First-principles data

Within DFT (r2SCAN), ZrCa₂F₈ (space group I4̄2m) is found to have an energy above hull (E_hull) of 35 meV/atom, an E_coh of 5.68 eV per atom and a mass density of 3.54 g/cm^3. orthorhombic lanthanum ytterbium oxide (space group Pnma) (at 300 K) was studied in DFT (r2SCAN), where its κ_lat (a axis) equals 2.9 W/mK, its lattice thermal conductivity κ_l in the b direction equals 2.8 W/mK and its c-axis lattice thermal conductivity equals 2.8 W/mK. Ag₅Cu (space group C2/m) was studied in DFT (r2SCAN), where its principal EFG component V_zz at the Cu site equals -0.39 ×10²¹ V/m², its η of the EFG at Cu equals 0.36, its magnitude of the Cu quadrupole coupling constant equals 2.10 MHz and its highest nuclear quadrupole resonance frequency of copper equals 1.07 MHz. Within r2SCAN+rVV10, AcIn₂RbCl₆ (space group R3) is found to have a hole effective mass in the ab plane of 3.2 mₑ and a hole effective mass along [001] of 4.8 mₑ. AlEr₃C₃ (space group Pmma) was studied in DFT (r2SCAN), where its r2SCAN-calculated λ × mean-squared phonon energy equals 610 meV² and its r2SCAN logarithmically averaged phonon energy ħω_log equals 23.3 meV. Y₅Ca₃Se₈ (space group R3̄m) was studied in DFT (r2SCAN), where its interband contribution to ε_2 at 0.5 eV equals 25, its interband contribution to ε_2 at 0.75 eV equals 15, its interband contribution to ε_2 at 1 eV equals 5.1, its interband contribution to ε_2 at 1.25 eV equals 2.2, its interband contribution to ε_2 at 1.5 eV equals 1.4 and its interband contribution to ε_2 at 2 eV equals 1.3. CuGa12Al6 (space group R-3) was studied in DFT (r2SCAN), where its plasma energy ħω_p equals 5.33 eV, its root mean square (RMS) electron velocity on the Fermi surface equals 7.40 ×10⁵ m/s, its resistivity–mean free path product (ρλ) equals 13.8 ×10⁻¹⁶ Ω m², its minimum plasma energy ħω_p equals 5.32 eV, its maximum Drude plasma frequency equals 5.34 eV and its ρλ product along the best axis equals 13.7 ×10⁻¹⁶ Ω m². SrZnGa2Sn (space group Imm2) was studied in DFT (r2SCAN), where its formation enthalpy equals -0.40 eV per atom. Within r2SCAN + SOC, n-type carriers in Sr₃GeO (space group Pnma) (remark: The undoped crystal's own electrons and holes change the coefficient by 10 μV/K or more up to 10¹⁸ per cm³ at 600 K and up to 10¹⁹ at 900 K, and the second set's often at heavier doping and lower temperature too. Those values hang on the gap, and on giving electrons and holes the same relaxation time. r2SCAN usually makes a gap too narrow. HSE06 gives these bands a gap of 0.70 eV) is found to have a largest ratio of power factor to scattering time at room temperature of 4.6 ×10¹⁰ W/(m K² s), a largest ratio of power factor to scattering time at 600 K of 13 ×10¹⁰ W/(m K² s) and a largest ratio of power factor to scattering time at 900 K of 23 ×10¹⁰ W/(m K² s). RbCoCl3 (space group P63/mmc) was studied in r2SCAN+U+rVV10, where its B/G ratio equals 2.96, its longitudinal sound velocity equals 3.20 km/s, its shear wave velocity equals 1.55 km/s, its average sound velocity equals 1.74 km/s, its Debye temperature θ_D equals 178 K and its lower limit of lattice thermal conductivity equals 0.41 W/mK. Within DFT (r2SCAN), SnAg₂Se₃ (space group Cmc2₁) (-3% biaxial strain in the (001) plane) is found to have a total energy per atom referenced to zero strain of 10.12 meV/atom and a mean in-plane stress σ_∥ (positive = tensile) of -1.877 GPa. MnSc6O12 (space group R-3) was studied in r2SCAN+U, where its net spin moment equals 0.11 μB per atom. Within hybrid DFT (HSE06), Cs2Li4Br5Cl (space group I-42m) (at 0.5 GPa) is found to have a (V − V_0)/V_0 of -2.578 %. Within r2SCAN+rVV10, Sn₄USe₇ (space group Cm) is found to have a mean net atomic charge of U from Bader analysis of 1.94 e, a mean net atomic charge of Sn from Bader analysis of 1.03 e and a mean net atomic charge of Se from Bader analysis of -0.87 e. Ba2WMoO8 (space group I-4) (at 300 K) was studied in DFT (r2SCAN), where its lattice thermal conductivity κ_L of an individual 100 nm crystallite along the a axis equals 1.8 W/mK, its lattice thermal conductivity κ_L of an individual 100 nm crystallite along the b axis equals 1.8 W/mK and its κ_L along c in a single 100 nm grain equals 1.6 W/mK. Within DFT (r2SCAN), monocalcium aluminate-II is found to have an ω_LO,max of 934 cm⁻¹. Within r2SCAN with HSE06 band edges, O vacancy in M-YTaO4 (space group C2/c) (site 8f at 0.24 0.47 0.21) is found to have a transition level ε(2-/1-) measured from the VBM of 5.61 eV and a transition level ε(2-/1-) measured down from the CBM of 0.11 eV. Within DFT (r2SCAN), F on O's site next to La on Zr's site in ZrSiO4 (space group I41/amd) is found to have a complex binding energy (> 0 is attractive) for (F_O–La_Zr)⁰ formed from F_O¹⁺ + La_Zr¹⁻ of 0.60 eV. Zn2PN3 (space group Cmc21) was studied in DFT (r2SCAN), where its m_h* (Fröhlich model) equals 0.93 mₑ and its Fröhlich effective mass for electrons equals 0.34 mₑ. AuCu₄ (space group C2/m) was studied in DFT (r2SCAN), where its partial DOS of Cu 3d states at E_F per eV and Cu atom equals 0.090 and its partial DOS of Au 5d states at E_F per eV and Au atom equals 0.084. Within r2SCAN+rVV10, TaHPo2 (space group R3m) is found to have an energy spacing of the two uppermost valence bands of 0.00 eV. Within r2SCAN+rVV10, AgYBaTe₂Se (space group Cmcm) (at 300 K) is found to have a lattice thermal conductivity κ_L of an individual 100 nm crystallite along the a axis of 1.7 W/mK, a lattice thermal conductivity κ_L of an individual 100 nm crystallite along the b axis of 0.86 W/mK and a κ_L along c in a single 100 nm grain of 1.3 W/mK. Within r2SCAN+rVV10, PtRb₅As₂ (space group P6₃/mmc) is found to have a n(Rb 4p) per atom summed over filled states of 6.0, a rubidium 4p band centre (filled states only, Fermi level at zero) of -12.79 eV, a n(Pt 5d) per atom summed over filled states of 9.2, a platinum 5d band centre (filled states only, Fermi level at zero) of -2.51 eV, a n(As 4s) per atom summed over filled states of 1.8 and an arsenic 4s band centre (filled states only, Fermi level at zero) of -9.97 eV. Within hybrid DFT (HSE06), interstitial Ba (Baᵢ) in yavapaiite-type BaGeP₂O₈ (space group C2/m) (remark: further charges may be stable) is found to have a transition level ε(0/2+) measured from the VBM of 4.10 eV and a transition level ε(0/2+) measured down from the CBM of 2.44 eV.